Calculated properties

r²SCAN run on Y₄Pt₃Ag (R3̄m) finished: L* value = 70, a* = 5, b* value = 12, C*ab = 13